orthorhombic nickel sulfide Ni2S (space group Cmc21) by r²SCAN => formation energy relative to the convex hull 71 meV/atom, cohesive energy 4.38 eV/atom, electronic density of states at the Fermi level N(E_F) 0.56 per eV per atom, band value of the electronic specific heat coefficient 3.93 mJ/(mol K²), crystal density 6.40 g/cm^3
orthorhombic YCu4Al intermetallic (space group Cmmm) by r²SCAN => formation energy relative to the convex hull 0.0 meV/atom, cohesive energy 4.21 eV/atom, electronic density of states at the Fermi level N(E_F) 0.46 per eV per atom, band value of the electronic specific heat coefficient 6.54 mJ/(mol K²), crystal density 6.80 g/cm^3
tetragonal Ca2PtZn intermetallic (space group P4/mmm) by r²SCAN => formation energy relative to the convex hull 117 meV/atom, cohesive energy 3.42 eV/atom, electronic density of states at the Fermi level N(E_F) 0.50 per eV per atom, band value of the electronic specific heat coefficient 4.68 mJ/(mol K²), crystal density 6.30 g/cm^3, formation energy E_f calculated with spin–orbit coupling (SOC) -0.562 eV/atom
cubic ordered FeSi0.25Ge0.75 (space group Im-3m) by PBEsol+DMFT => Sommerfeld coefficient 0.990 mJ/(mol K²)